crystal  space group  method  remark  result
orthorhombic copper germanate  #51  DFT (PBEsol)  -  cell volume V (Z = 2) 122.9 Å³
TaMoGaB3  Cmcm  r2SCAN meta-GGA  -  cell volume V 248.6 Å³; number of formula units Z 4; volume per atom 10.36 Å³
alumina  #14  r2SCAN meta-GGA  -  cell volume V (20 atoms) 210.6 Å³
RbKS5  Cm  r²SCAN+SOC  -  cell volume V (14 atoms) 435.9 Å³; volume per atom 31.13 Å³
CdZnO$_2$  #8  DFT (PBE)  -  cell volume V 233.2 Å³; number of atoms in the cell 16
ZrCrN2  P-3m1  r2SCAN meta-GGA  not the ground state  cell volume V 43.16 Å³; number of formula units Z 1; volume per atom 10.79 Å³
Sr$_{15}$MgGe$_{16}$O$_{48}$  #8  r²SCANh  -  cell volume V 1736 Å³; number of atoms in the cell 160
Sr$_2$ScNbO$_6$  #127  HSE06 hybrid DFT  -  cell volume V (Z = 2) 263.3 Å³
Cs$_2$FeF$_5$  #123  DFT (PBEsol)  -  cell volume V (Z = 1) 170.8 Å³; volume per atom 21.35 Å³
Zr$_4$SnC$_2$Sb  #187  r²SCAN+SOC  -  cell volume V (8 atoms) 144.4 Å³
BaLa2Mg9  R-3m  r2SCAN meta-GGA  -  cell volume V (hexagonal axes) 1038 Å³; number of formula units Z 3; volume per atom 28.82 Å³
Ba2HgZnO4  P4/mmm  MACE-MPA-0 (machine-learned potential)  -  cell volume V 155.2 Å³; number of formula units Z 1
Mg3(BO3)2  Pnnm  HSE06 hybrid DFT  -  cell volume V (22 atoms) 204.2 Å³; volume per atom 9.280 Å³
ScAuO  #129  MS0  -  cell volume V 93.82 Å³; number of formula units Z 2; volume per atom 15.64 Å³
NaSrCu$_2$P$_2$  #164  r2SCAN meta-GGA  -  cell volume V 117.4 Å³; number of atoms in the cell 6
InGaPAs  #115  GFN1-xTB (tight binding)  -  cell volume V (8 atoms) 196.2 Å³
HfNiPb  #62  DFT (PBEsol)  -  cell volume V (12 atoms) 220.5 Å³
Ac$_2$Ni$_3$O$_9$  #197  HSE06 hybrid DFT  -  cell volume V 692.7 Å³; number of atoms in the cell 56
Hf$_5$Fe$_2$Cu  #166  r2SCAN meta-GGA  -  cell volume V (hexagonal axes, Z = 18) 2956 Å³
LaPd$_4$Ga  #65  r2SCAN meta-GGA  -  cell volume V (12 atoms) 218.2 Å³
Fe2Pt5Ni3  C2/m  DFT (PBEsol)  -  cell volume V (20 atoms) 261.2 Å³
orthorhombic TiNbW₂N₄  Amm2  AM05  -  cell volume V 159.8 Å³; number of formula units Z 2
Ba$_5$Sc$_2$Nb$_{14}$O$_{23}$F$_2$  #139  r2SCAN meta-GGA  -  cell volume V 1263 Å³; number of atoms in the cell 92
LiIn$_3$As$_2$Se$_2$  #115  r2SCAN meta-GGA  -  cell volume V 219.0 Å³; number of formula units Z 1; volume per atom 27.37 Å³
In2AsN  P4/mmm  DFT (PBEsol)  -  cell volume V 71.95 Å³; number of atoms in the cell 4
CoAl$_2$  #164  DFT-LDA  -  cell volume V (Z = 1) 38.96 Å³
Heusler Ru2HfSn  Fm-3m  MACE-MPA-0 (a learned potential that was trained on PBE), at its own relaxed structure and not DFT's  -  cell volume V (Z = 4) 263.0 Å³
TaW$_3$N$_4$  #187  PET-OMat-S (machine-learned potential)  -  cell volume V 84.20 Å³; number of formula units Z 1; volume per atom 10.53 Å³
tetragonal WSi2  I4/mmm  MACE-MPA-0 (machine-learned potential)  -  cell volume V 81.06 Å³; number of formula units Z 2
Na$_2$SrP$_6$  #191  r2SCAN meta-GGA  -  cell volume V 221.1 Å³; number of formula units Z 1; volume per atom 24.57 Å³
Ca$_2$SnS$_2$O$_2$  #55  DFT (PBEsol)  -  cell volume V (14 atoms) 249.0 Å³
KBi$_2$O$_2$F$_3$  #139  r2SCAN meta-GGA  -  cell volume V 255.7 Å³; number of atoms in the cell 16